{"compound": "Ti3HfO8", "space_group": "No. 8", "method": "r2SCAN", "shortest Hf nearest-neighbour distance [Å]": 1.993, "largest Hf–ligand distance in the first coordination shell [Å]": 2.131}
{"compound": "AlSc2N", "space_group": "No. 194", "method": "LDA", "heat of formation [eV/atom]": -1.40}